According to GGA-PBEsol, ZnHgSSe (P3m1) has a volume of the unit cell of 95.64 Å³ and a number of formula units Z of 1.
At the r²SCAN level, Fe3Pt4Ti2 (C2/m) shows a unit cell volume (18 atoms) of 257.8 Å³.
At the HSE level, Cu2Sc2STe3 (C2) shows a conventional cell volume of 376.2 Å³ and a number of atoms in the cell of 16.
At the r²SCAN level, Rh5V (Amm2) shows a cell volume V of 162.5 Å³ and a number of atoms in the cell of 12.
At the LDA level, LiNbO3-type ZnTiO3 (R3c) shows a conventional cell volume (hexagonal axes) of 298.1 Å³ and a number of formula units Z of 6.
At the r²SCAN level, Cs2Tl2V2O7 (P-3m1) shows a cell volume (13 atoms) of 265.3 Å³ and a volume per atom of 20.41 Å³.
At the r2SCAN+D4 level, Bi4PtTe3 (R-3m) shows a cell volume (hexagonal axes, Z = 3) of 761.3 Å³.
According to GGA-PBEsol, Cs4LiNa3Se4 (I-42m) has a volume of the unit cell of 755.8 Å³ and a number of formula units Z of 2.
At the GGA-PBEsol level, MnPt6Rh2 (C2/m) (remark: not the ground state) shows a conventional cell volume (18 atoms) of 259.7 Å³.
According to rSCAN, BN2Na2Rb (I4/mmm) has a unit cell volume of 188.1 Å³, a number of formula units Z of 2 and a volume per atom of 15.68 Å³.
According to vdW-DF-cx, Ag2MgZn (Fm-3m) has a unit cell volume of 264.6 Å³, a number of formula units Z of 4 and a volume per atom of 16.54 Å³.
According to PET-OMat-S (machine-learned potential), AsMgPPb (I212121) has a volume of the conventional unit cell of 457.6 Å³ and a number of formula units Z of 4.